Simulation summary

With LDA, we obtain for Ga2SSe2 (Imm2) a volume of 22.7 Å³ per atom.
Calculations on Y4SnPTe2 (Imma) (C2/m order with 46% unlike pairs) with HSEsol yield a density of states within about 0.4 eV of the Fermi level of 0.269 states/eV per atom.
Calculations on La5Co2Au2 (P-1) with r²SCAN yield a mean Bader basin volume (La) of 24.7 Å³, a mean Bader basin volume (Co) of 24.1 Å³ and a mean Bader basin volume (Au) of 33.3 Å³.
Calculations on Ca3(TeO3)2Br2 (C2/m) with derived from diffusion Monte Carlo on cohesion (with LDA's fixed nodes) and from the RPA on formation and cohesion (on r2SCAN's orbitals) yield a shortfall of the RPA's cohesive energy of 0.19 eV per atom.